| formula | symmetry | system | theory | remark | result | experiment |
|---|---|---|---|---|---|---|
| Ag3In4 | P-3 | - | r²SCAN | - | average Bader volume per Ag atom 21.1 Å3; average Bader volume per In atom 22.6 Å3 | - |
| KCeSiS4 | P21 | at 300 K | r²SCAN+rVV10 | - | lattice thermal conductivity along the a axis within a single 100 nm grain 0.76 W/(m·K); single-grain lattice thermal conductivity κl (b axis, 100 nm grain) 0.93 W/(m·K); lattice contribution to the thermal conductivity along c within one grain of size 100 nm 0.51 W/(m·K) | - |
| BaCuSF | P4/nmm | - | vdW-DF3-opt2 | - | calculated energy gap 1.62 eV | band gap = 3.2 eV (298 K, bulk sample, undoped) |
| MoAt3 | P63/mcm | - | r²SCAN+rVV10 | - | maximum sphere-projected spin moment 2.23 μB; E(best non-AM order) − E(best AM order) -2.1 meV per magnetic atom | - |
| ordered YSc0.5In0.5N2 | P4/mmm | - | MACE-MPA-0 (machine-learned potential) | - | lowest optical phonon frequency at Γ (imaginary shown as negative) -191.0 cm-1 | - |
| LaZn2As2 | P-3m1 | - | r²SCAN | - | modulus of rigidity 32.3 GPa; modulus of elasticity 84.6 GPa; Poisson's ratio σ 0.31; D_calc 6.33 g/cm3; bulk modulus of elasticity 73.5 GPa; AU 0.88 | - |
| interface of Al0.375Ga0.625N with GaN, coherently strained to (10−10)-oriented GaN | - | - | HSE06 + spin-orbit coupling | - | barrier height for electrons going from Al0.375Ga0.625N to GaN -0.364 eV; calculated energy gap of Al0.375Ga0.625N 3.818 eV; calculated energy gap of GaN 3.222 eV | - |
| t-ZrO2(001)/GeSb2Te4(0001) heterostructure, fit 2 | - | - | r²SCAN+rVV10 with HSE06 band edges | - | barrier height for holes going from ZrO2 to GeSb2Te4 -4.15 eV; barrier height for electrons going from GeSb2Te4 to ZrO2 1.32 eV | - |
| K3Na2SnBi3 | Ibca | - | r²SCAN+rVV10 | - | convex hull distance ΔE_hull 0.0 meV per atom; cohesive energy 2.29 eV atom⁻¹; D_calc 4.68 g/cm3; SOC-corrected formation energy -0.497 eV atom⁻¹ | - |
| V3Ru4Zn | Pmmm | - | r²SCAN | metallic, and in good metals electrons carry most of the heat | bulk-to-shear modulus ratio 2.24; longitudinal acoustic velocity 6.41 km/s; transverse elastic wave velocity vt 3.39 km/s; mean acoustic wave velocity 3.79 km/s; Debye characteristic temperature 476 K; amorphous limit of the lattice thermal conductivity 1.3 W/(m·K) | - |
| C6H6N2O4 | Pc | - | r²SCAN+rVV10 | - | mean Bader charge on carbon atoms 0.99 e; mean Bader charge on hydrogen atoms 0.29 e; mean Bader charge on oxygen atoms -1.25 e; mean Bader charge on nitrogen atoms -1.33 e | - |
| Ba2SrS3 | P-3m1 | conduction-band electrons | HSE06 + spin-orbit coupling | - | maximum power factor divided by relaxation time at 300 K 10 ×10¹⁰ W/(m K² s); maximum power factor divided by relaxation time at 600 K 29 ×10¹⁰ W/(m K² s); maximum power factor divided by relaxation time at 900 K 50 ×10¹⁰ W/(m K² s) | - |
| MgSiAs2(101)/cubic CdS(110) | - | - | r²SCAN+rVV10 | - | interfacial work of separation 0.95 J/m²; closest atomic contact across the interface 2.25 Å; interfacial dipole -0.51 eV | - |
| RbCrP2Se7 | C2 | - | r²SCAN+rVV10 | - | Neel temperature 12 K; mean-field transition temperature TMF 20 K; Curie-Weiss temperature θCW -25 K; energy span of the magnon dispersion 5.1 meV; maximum spin-wave velocity 3.0 km/s | - |
| ZnVAsO6 | P-31c | - | r²SCAN | - | electron effective mass for density of states calculations 1.5 m₀; effective conduction band density of states (300 K) 4.8e+19 per cm³; gap to the next-higher conduction band 0.00 eV; hole effective mass mh* 2.2 m₀; m*_DOS,h 9.9 m₀; effective density of states in the valence band at 300 K 7.8e+20 per cm³ | - |
| MnInO3 | P63cm | - | r²SCAN | - | stabilisation energy of spiral magnetic order with respect to the lowest-energy collinear order 0.0 meV per magnetic atom; magnitude of the spin-spiral wave vector q 0 ° per nm; canting angle from collinear alignment of the spin spiral's closest spins that rotate relative to each other 0.00 degrees | - |